DFT results

Compound	Symmetry	System	observed	Method	Harmonic heat capacity at 298 K by a learned potential [J/(mol K)]
tetragonal CuZr2	-	-	-	a learned potential, harmonic, at constant volume, on a structure that the potential relaxed and DFT didn't	71.7
CrTiH3	P4/nmm, tetragonal	element: H	-	a learned potential, harmonic, at constant volume, on a structure that the potential relaxed and DFT didn't	50.5
Hf2RbN3	I4/mmm, tetragonal	-	-	PET-MAD, harmonic, at constant volume, on a structure that the potential relaxed and DFT didn't	120.6
PbGeBr2Cl2	P1, triclinic	-	-	a learned potential, harmonic, at constant volume, on a structure that the potential relaxed and DFT didn't	145.2
In3Ba3Ge20	Pm-3n, cubic	element: Ba	-	a learned potential, harmonic, at constant volume, on a structure that the potential relaxed and DFT didn't	616
Be3SrO4	P-62c, hexagonal	-	-	a learned potential, harmonic, at constant volume, on a structure that the potential relaxed and DFT didn't	119.2
Li6B3Sb	C2/m, monoclinic	-	-	a learned potential, harmonic, at constant volume, on a structure that the potential relaxed and DFT didn't	194
MnLiGeF7	Pnn2, orthorhombic	-	-	a learned potential, harmonic, at constant volume, on a structure that the potential relaxed and DFT didn't	200
LiTaH4	I41/amd	element: H	-	PET-MAD, harmonic, at constant volume, on a structure that the potential relaxed and DFT didn't	54.6
Nd2Ti2O5Se2	I4/mmm	-	-	a learned potential, harmonic, at constant volume, on a structure that the potential relaxed and DFT didn't	229
Mo3InTe3	P63/m, hexagonal	element: Te	-	a learned potential, harmonic, at constant volume, on a structure that the potential relaxed and DFT didn't	165.9
AlHg2NaBr6	P1, triclinic	-	-	a learned potential, harmonic, at constant volume, on a structure that the potential relaxed and DFT didn't	238
selenium dioxide (SeO2)	Cmce, orthorhombic	-	SeO2 (P42/mbc): heat capacity 58.23 J/(mol K) (298.15 K, low-temperature calorimetry)	a learned potential, harmonic, at constant volume, on a structure that the potential relaxed and DFT didn't	55.5
YSbF6	Pm, monoclinic	-	-	a learned potential, harmonic, at constant volume, on a structure that the potential relaxed and DFT didn't	172.0
Al2CaP2	P63/mmc, hexagonal	-	-	a learned potential, harmonic, at constant volume, on a structure that the potential relaxed and DFT didn't	108.0
Be6B2O9	P1, triclinic	-	-	a learned potential, harmonic, at constant volume, on a structure that the potential relaxed and DFT didn't	199
PdRb2O2	Immm, orthorhombic	-	-	a learned potential, harmonic, at constant volume, on a structure that the potential relaxed and DFT didn't	109.0
CuScAs2	P4/nmm, tetragonal	-	-	a learned potential, harmonic, at constant volume, on a structure that the potential relaxed and DFT didn't	94.4
NH4OF5	C2	-	-	a learned potential, harmonic, at constant volume, on a structure that the potential relaxed and DFT didn't	173
SnNb2	Pnma, orthorhombic	element: Sn	-	a learned potential, harmonic, at constant volume, on a structure that the potential relaxed and DFT didn't	70.5
PbInSrH	P3m1, trigonal	element: Sr	-	PET-OMAD, harmonic, at constant volume, on a structure that the potential relaxed and DFT didn't	85.6
RbPdAuCl4	P21/c	-	-	PET-MAD, harmonic, at constant volume, on a structure that the potential relaxed and DFT didn't	164.5
MnPO3F	P63mc, hexagonal	-	-	a learned potential, harmonic, at constant volume, on a structure that the potential relaxed and DFT didn't	102.0
ZnMg3Se4	I-42m, tetragonal	-	-	a learned potential, harmonic, at constant volume, on a structure that the potential relaxed and DFT didn't	184.0
MoGaO4	C2/m, monoclinic	-	-	a learned potential, harmonic, at constant volume, on a structure that the potential relaxed and DFT didn't	108.0
Zn2CuCsSe3	Ama2, orthorhombic	element: Cs	-	a learned potential, harmonic, at constant volume, on a structure that the potential relaxed and DFT didn't	168.0
Tc3Nb3Na2Te6	P-6, hexagonal	element: Na	-	a learned potential, harmonic, at constant volume, on a structure that the potential relaxed and DFT didn't	332
Sc2ClF5	Amm2, orthorhombic	-	-	a learned potential, harmonic, at constant volume, on a structure that the potential relaxed and DFT didn't	168.0
GaNiSi	F-43m, cubic	-	-	a learned potential, harmonic, at constant volume, on a structure that the potential relaxed and DFT didn't	67.8
strontium pyroniobate (Sr2Nb2O7)	Ima2, orthorhombic	-	Sr2Nb2O7 (Cmc21): heat capacity 216.6 J/(mol K) (298.15 K)	a learned potential, harmonic, at constant volume, on a structure that the potential relaxed and DFT didn't	214
Au4PdCs6H18	I4/mmm, tetragonal	-	-	a learned potential, harmonic, at constant volume, on a structure that the potential relaxed and DFT didn't	415
Ni6Si2B	P-62m, hexagonal	-	-	a learned potential, harmonic, at constant volume, on a structure that the potential relaxed and DFT didn't	193.5